Computed values

Calculations on Sr2AuN (No. 63) with r²SCAN + SOC (remark: The undoped crystal's own electrons and holes change the coefficient by 10 μV/K or more up to 10²⁰ per cm³ at 300 K, up to 10²⁰ at 600 K and up to 10²¹ at 900 K, and the second set's often at heavier doping and lower temperature too. Those values, of which some even have their sign reversed, hang on the gap, and on giving electrons and holes the same relaxation time. r2SCAN can close a real gap) yield a undoped Seebeck coefficient (a, 300 K) of -77 μV/K, a undoped Seebeck coefficient (a, 600 K) of -104 μV/K, a undoped Seebeck coefficient (a, 900 K) of -110 μV/K, a undoped Seebeck coefficient (b, 300 K) of -61 μV/K and a undoped Seebeck coefficient (b, 600 K) of -16 μV/K. With PET-OMAD-S+D3(BJ) (machine-learned potential), we obtain for Sr2GaP2O8F2 (No. 14) (biaxially strained by -0.75% in the (001) plane) (remark: without LO-TO splitting) a highest zone-center phonon frequency of 1055 cm⁻¹. Calculations on ZnSiF6 (zinc hexafluorosilicate) (No. 225) with HSE06 hybrid DFT yield a volume of 12.9 Å³ per atom. With r2SCAN meta-GGA, we obtain for Sr2UNpN6 (No. 12) a unscreened plasma energy of free electrons of 2.69 eV, a least unscreened plasma energy over polarisations of 1.95 eV, a lowest plasmon of 1.05 eV, a width of clear window above plasmon of 0.37 eV, a sunlight absorbed by an opaque piece of 66 % and a daylight through a 10 nm film of 42 %. With r2SCAN meta-GGA, we obtain for CeNi2Si2 (I4/mmm) (remark: metallic, and in good metals electrons carry most of the heat) a bulk over shear modulus of 1.91, a longitudinal sound speed of 5.87 km/s, a transverse sound speed of 3.26 km/s, a mean sound speed of 3.63 km/s, a Debye temperature of 435 K and a minimum lattice thermal conductivity of 1.1 W/(m K). Calculations on Cu6InAl (Pmm2) with r2SCAN meta-GGA yield an absorption of a small sphere in water (400 to 700 nm) of 27 μm²/μm³ and an absorption of a small sphere in water (700 to 1350 nm) of 1.2 μm²/μm³. With r2SCAN meta-GGA, we obtain for ScRh3C (No. 221) a strongest Raman line efficiency of 0 ×10⁻⁹ per cm per sr and a total Raman efficiency of 0 ×10⁻⁹ per cm per sr. With r2SCAN meta-GGA, we obtain for the (11-21) surface of CaZn4Se5 (No. 156) a surface energy of 0.32 J/m². With EAM (force field), we obtain for TaMoFe4 (No. 164) (biaxially strained by -1.2% in the (0001) plane) an energy relative to the unstrained cell of 4.473 meV/atom and a mean in-plane stress, positive in tension of -4.611 GPa. With r²SCAN with HSE06 band edges, we obtain for MoSi3 on amorphous HfO2 (remark: a learned potential made the glass; doubtful) a hole barrier of 4.039 eV. With r2SCAN meta-GGA, we obtain for Ag4ZnIn2 (C2/m) a field gradient Vzz (Zn) of -5.20 ×10²¹ V/m², a field gradient's asymmetry (Zn) of 0.94, a quadrupole coupling size (Zn) of 15.3 MHz, a highest NQR line (Zn) of 4.09 MHz, a field gradient Vzz (In) of 12.0 ×10²¹ V/m² and a field gradient's asymmetry (In) of 0.52. Calculations on Fr2MgZn3F12 (No. 166) with r2SCAN meta-GGA yield a states at Fermi level with spin-orbit coupling of 0.28 per eV per atom. Calculations on Sn vacancy in Ca5Sn2As6 (Pbam) with HSE06 hybrid DFT yield a transition level above valence band (+2/0) of 0.42 eV, a transition level below conduction band (+2/0) of 0.38 eV, a transition level above valence band (0/-2) of 0.71 eV and a transition level below conduction band (0/-2) of 0.09 eV. Calculations on a neutral Ta vacancy in TaNb4VN6 (R3) (48-atom cell) with r²SCAN+SOC yield a density of states within about 0.4 eV of the Fermi level of 0.274 states/eV per atom. With r²SCAN+U, we obtain for BaV3O8 (No. 2) an energy above hull of 54 meV/atom and a density of 4.34 g/cm³. Calculations on Sr4Ca5 (I4/mmm) with r2SCAN meta-GGA yield a nearest neighbours (Sr–Ca) of 3.99 Å and a nearest neighbours (Ca–Ca) of 4.01 Å. With r²SCAN+rVV10, we obtain for F-43m GaAs(110) on Fm-3m SrTe(100), fit 2 a work of separation of 0.359 J/m², a shortest distance across of 2.83 Å and an interface dipole of 0.950 eV. With HSEsol, we obtain for YMnO3 (P63cm) a formation energy of -2.97 eV per atom. Calculations on BaSnSi2O6 (No. 63) (temp. 300 K) with r2SCAN meta-GGA yield a lattice thermal conductivity of 3.5 W/(m K), an isotopically pure lattice thermal conductivity of 3.5 W/(m K), a lattice thermal conductivity in 100 nm grains of 2.6 W/(m K), a lattice thermal diffusivity of 1.8 mm²/s, an isochoric heat capacity of 1.93 MJ/(m³ K) and a heat capacity weighted anharmonic linewidth percent of frequency of 3.0. Calculations on Th5CdAs4 (No. 160) with r²SCAN+rVV10 yield a theoretical band gap of 0.00 eV. Calculations on NaSr3Br7 (No. 63) with r²SCAN+rVV10 shifted to the HSE06 gap yield a refractive index at 589 nm (along a) of 1.77, a refractive index at 589 nm (along b) of 1.77 and a refractive index at 589 nm (along c) of 1.78. Calculations on BaAgF4 (Cmcm) with r2SCAN meta-GGA yield an interband ε2 (0.5 eV) of 2.1, an interband ε2 (0.75 eV) of 14, an interband ε2 (1 eV) of 4.9, an interband ε2 (1.25 eV) of 5.8, an interband ε2 (1.5 eV) of 11 and an interband ε2 (2 eV) of 0.36. Calculations on NaAgCl3 (R-3c) with r2SCAN meta-GGA yield a wavelength (dip in reflectance) of 390 nm and a reflectance (dip in reflectance) of 0.0 %. Calculations on Pb2Pr4Cl3 (No. 164) with anisotropic Eliashberg theory in r²SCAN yield a superconducting temperature by anisotropic Eliashberg theory in r2SCAN of 0.9 K.